{"compound": "Mg16CrAl12", "space_group": "R3m", "method": "r²SCAN", "E_hull [meV/atom]": 37, "cohesive energy [eV/atom]": 2.56, "DOS(EF) [per eV per atom]": 0.32, "unenhanced Sommerfeld coefficient γ [mJ/(mol K²)]": 21.8, "theoretical density [g/cm3]": 2.25}
{"compound": "Nb₆MoRu₅", "space_group": "Immm, no. 71", "method": "r²SCAN", "E_hull [meV/atom]": 47, "cohesive energy [eV/atom]": 6.56, "DOS(EF) [per eV per atom]": 0.88, "unenhanced Sommerfeld coefficient γ [mJ/(mol K²)]": 25.0, "theoretical density [g/cm3]": 10.09}
{"compound": "SrAgSb", "space_group": "P6̄2m, no. 189", "method": "r2SCAN+rVV10", "E_hull [meV/atom]": 57, "cohesive energy [eV/atom]": 3.45, "DOS(EF) [per eV per atom]": 0.003, "unenhanced Sommerfeld coefficient γ [mJ/(mol K²)]": 0.024, "theoretical density [g/cm3]": 6.53, "formation energy with SOC [eV/atom]": -0.812}
{"compound": "Co₂PuI₈", "space_group": "P1̄, no. 2", "method": "r2SCAN+U+rVV10", "E_hull [meV/atom]": 72, "DOS(EF) [per eV per atom]": 0.57, "unenhanced Sommerfeld coefficient γ [mJ/(mol K²)]": 14.7, "theoretical density [g/cm3]": 5.32, "formation energy with SOC [eV/atom]": -0.588}
{"compound": "MgLaNi₂Sb₂", "space_group": "P3̄m1, no. 164", "method": "PBEsol+DMFT", "electronic heat capacity coefficient [mJ/(mol K²)]": 8.646}
{"compound": "Sc6Co5Al", "space_group": "Immm", "method": "r²SCAN", "E_hull [meV/atom]": 26, "cohesive energy [eV/atom]": 4.60, "DOS(EF) [per eV per atom]": 0.56, "unenhanced Sommerfeld coefficient γ [mJ/(mol K²)]": 15.7, "theoretical density [g/cm3]": 4.98}
{"compound": "LiMn5CoP4", "space_group": "Amm2", "method": "r²SCAN", "E_hull [meV/atom]": 62, "cohesive energy [eV/atom]": 3.85, "DOS(EF) [per eV per atom]": 0.37, "unenhanced Sommerfeld coefficient γ [mJ/(mol K²)]": 9.7, "theoretical density [g/cm3]": 5.67}
{"compound": "Ti3Cr8Al", "space_group": "R3m", "method": "r²SCAN", "E_hull [meV/atom]": 202, "cohesive energy [eV/atom]": 3.69, "DOS(EF) [per eV per atom]": 0.74, "unenhanced Sommerfeld coefficient γ [mJ/(mol K²)]": 20.8, "theoretical density [g/cm3]": 6.21}